Computed values

As3S6Sc (#11) was studied in r²SCAN+rVV10, where its nearest neighbours (As–S) equals 2.25 Å and its nearest neighbours (Sc–S) equals 2.63 Å.
The point defect V_Zn in AgInS4Zn2 (#121) was studied in r²SCAN with HSE06 band edges (remark: further charges may be stable), where its transition level above valence band (+2/0) equals 0.24 eV, its transition level below conduction band (+2/0) equals 1.94 eV, its transition level above valence band (0/-1) equals 0.40 eV, its transition level below conduction band (0/-1) equals 1.78 eV, its transition level above valence band (-1/-2) equals 1.05 eV and its transition level below conduction band (-1/-2) equals 1.13 eV.